Simulation summary

| compound | space group | case | theory | remark | result |
|---|---|---|---|---|---|
| Cd4AsTe2I | I-42m | - | r2SCAN+rVV10 | - | zz component of the Te electric-field-gradient tensor in its principal axis system 0.137 ×10²¹ V/m²; η of the EFG at Te 0.00; zz component of the I electric-field-gradient tensor in its principal axis system -3.49 ×10²¹ V/m²; η of the EFG at I 0.00; magnitude of C_Q(I) 58.1 MHz; maximum iodine nuclear quadrupole resonance (NQR) frequency 17.4 MHz |
| MgIn8Ga6 intermetallic | R-3 | - | r²SCAN | - | zz component of the Mg electric-field-gradient tensor in its principal axis system 0.46 ×10²¹ V/m²; η of the EFG at Mg 0.00; magnitude of C_Q(Mg) 2.19 MHz; maximum magnesium nuclear quadrupole resonance (NQR) frequency 0.658 MHz; zz component of the Ga electric-field-gradient tensor in its principal axis system 2.22 ×10²¹ V/m²; η of the EFG at Ga 0.64 |
| MgMn3Pd4 | Fmmm | - | r2SCAN with spin–orbit coupling | - | magnetocrystalline anisotropy constant 0.086 MJ/m³; MAE 0.022 meV per magnetic atom |
| sodium titanium selenide (NaTiSe4) | P21/c | biaxially strained by +2% in the (010) plane | TASK | - | computed lowest direct bandgap 1.486 eV |
| HfSi2C3 | Pmm2 | - | PBEsol | - | Hill-averaged shear modulus G_H 69.34 GPa; VRH-averaged elastic modulus E 185.3 GPa; Poisson's ratio (Voigt–Reuss–Hill average) 0.336; polycrystalline longitudinal sound velocity 6.711 km/s; polycrystalline transverse sound velocity 3.336 km/s |
| AuZnIn4 | P4/mmm | - | r²SCAN | - | indium 5p occupation number per atom 2.1; occupied In 5p band centre relative to E_F -3.52 eV |
| monoclinic ZrO2 | - | Y_Zr–Ti_Zr | HSE06 | the host may rearrange around Ti_Zr–Y_Zr(+1) | complex binding energy ((Ti_Zr–Y_Zr)¹⁺ from Ti_Zr¹⁺ + Y_Zr⁰, isolated defects minus complex) 0.35 eV |
| potassium manganese mercury chloride (K2MnHgCl6) | P-1 | (110) face, 10.8 Å thin film | GAM | not the ground state | CBM depth below vacuum 4.22 eV |